Computed values

Formula; Symmetry; Method; Remark; Result
ordered RbKSe0.25S0.75; Pm; HSE06; -; unit cell volume (12 atoms) 405.4 Å³
Fe5Co4Pt; P4/mmm; PBEsol; -; "unit cell volume (Z = 1) 114.4 Å³; volume per atom 11.44 Å³"
TaCu5; P-62m; r2SCAN; -; "unit cell volume (Z = 1) 75.79 Å³; volume per atom 12.63 Å³"
Nb6GePt; Pm-3; LAK; -; "unit cell volume (8 atoms) 142.7 Å³; volume per atom 17.84 Å³"
HgZn3S2Se2; P3m1; SevenNet-0 (machine-learned potential); -; "unit cell volume 188.8 Å³; number of formula units Z 1"
GaAl3BAs5; R3m; r2SCAN+D4; -; "unit cell volume (hexagonal axes) 625.7 Å³; number of formula units Z 3"
CaNiSi2; R-3m; r2SCAN; -; "unit cell volume (hexagonal axes) 208.6 Å³; number of atoms in the cell 12"
spinel CuCr4FeS8; -; PBEsol; -; unit cell volume (Z = 4) 911.9 Å³
Zr6IrSe2; P-62m; r2SCAN; -; "unit cell volume 180.5 Å³; number of atoms in the cell 9"
α-cristobalite SiO2; P41212; r2SCAN; -; "unit cell volume 171.9 Å³; number of formula units Z 4"
NaFeO6Cl; P312; MACE-MPA-0 (machine-learned potential); doubtful: it relaxed to a cell whose proportions differ from the given one's by over 8%; "unit cell volume 111.1 Å³; number of formula units Z 1; volume per atom 12.34 Å³"
Ca2HgTe; Cmcm; r2SCAN; -; unit cell volume (16 atoms) 493.8 Å³